C₁₄H₁₈N₄O₄S₂ [P-1, No. 2] was studied in r2SCAN+rVV10, where its elastic stiffness constant C24 equals 4.8 GPa, its elastic stiffness constant C25 equals -4.3 GPa, its elastic stiffness constant C26 equals 1.1 GPa, its elastic stiffness constant C34 equals 1.7 GPa, its elastic stiffness constant C35 equals 0.9 GPa and its elastic stiffness constant C36 equals -2.4 GPa.
HgCd₂ [I4/mmm, No. 139] was studied in r2SCAN, where its elastic stiffness constant C11 equals 48.4 GPa, its elastic stiffness constant C12 equals 41.9 GPa, its elastic stiffness constant C13 equals 36.3 GPa, its elastic stiffness constant C33 equals 150 GPa, its elastic stiffness constant C44 equals 18.9 GPa and its elastic stiffness constant C66 equals 5.1 GPa.
Within r2SCAN, Ni₇Cu₄Zn [P-1, No. 2] is found to have an elastic stiffness constant C24 of 1.3 GPa, an elastic stiffness constant C25 of -35.2 GPa, an elastic stiffness constant C26 of -0.4 GPa, an elastic stiffness constant C34 of -0.3 GPa, an elastic stiffness constant C35 of 2.2 GPa and an elastic stiffness constant C36 of 0.2 GPa.
Within r2SCAN, Pd₂Se₃ [R-3c, No. 167] is found to have an elastic stiffness constant C11 of 144 GPa, an elastic stiffness constant C12 of 87.4 GPa, an elastic stiffness constant C13 of 86.7 GPa, an elastic stiffness constant C33 of 110 GPa, an elastic stiffness constant C44 of 26.5 GPa and an elastic stiffness constant C14 of -0.8 GPa.
Within r2SCAN+U and HSE06, MgMn₃CrO₈ [Cm, No. 8] is found to have an elastic stiffness constant C11 of 239 GPa, an elastic stiffness constant C12 of 89.9 GPa, an elastic stiffness constant C13 of 88.7 GPa, an elastic stiffness constant C22 of 261 GPa, an elastic stiffness constant C23 of 78.2 GPa and an elastic stiffness constant C33 of 248 GPa.
Within r2SCAN, CoGa3 [Cmcm] is found to have an elastic stiffness constant C44 of 53.2 GPa, an elastic stiffness constant C55 of 94.3 GPa and an elastic stiffness constant C66 of 74.0 GPa.
Pd₈AgGa₂ [C2/m, No. 12] was studied in r2SCAN, where its elastic stiffness constant C11 equals 214 GPa, its elastic stiffness constant C12 equals 142 GPa, its elastic stiffness constant C13 equals 108 GPa, its elastic stiffness constant C22 equals 206 GPa, its elastic stiffness constant C23 equals 142 GPa and its elastic stiffness constant C33 equals 236 GPa.
Within r2SCAN, Y₂FeC₂ [C2/m, No. 12] is found to have an elastic stiffness constant C44 of 33.1 GPa, an elastic stiffness constant C55 of 51.0 GPa, an elastic stiffness constant C66 of 51.4 GPa, an elastic stiffness constant C15 of 5.9 GPa, an elastic stiffness constant C25 of -19.0 GPa and an elastic stiffness constant C35 of 25.5 GPa.
CaCo(CO₃)₂ [R-3, No. 148] was studied in r2SCAN+U, where its elastic stiffness constant C11 equals 204 GPa, its elastic stiffness constant C12 equals 89.5 GPa, its elastic stiffness constant C13 equals 71.4 GPa, its elastic stiffness constant C33 equals 116 GPa, its elastic stiffness constant C44 equals 41.8 GPa and its elastic stiffness constant C14 equals 20.2 GPa.
FeNi4Pd [C2/m] was studied in r2SCAN, where its elastic stiffness constant C44 equals 134 GPa, its elastic stiffness constant C55 equals 86.5 GPa, its elastic stiffness constant C66 equals 127 GPa, its elastic stiffness constant C15 equals 31.1 GPa, its elastic stiffness constant C25 equals 1.4 GPa and its elastic stiffness constant C35 equals -32.2 GPa.
Within r2SCAN, BaAg₃Al₅ [Cmcm, No. 63] is found to have an elastic stiffness constant C44 of 24.0 GPa, an elastic stiffness constant C55 of 40.7 GPa and an elastic stiffness constant C66 of 40.7 GPa.
Within r2SCAN, V₂Ir₃Pt₃ [Pm, No. 6] is found to have an elastic stiffness constant C11 of 492 GPa, an elastic stiffness constant C12 of 212 GPa, an elastic stiffness constant C13 of 196 GPa, an elastic stiffness constant C22 of 520 GPa, an elastic stiffness constant C23 of 193 GPa and an elastic stiffness constant C33 of 508 GPa.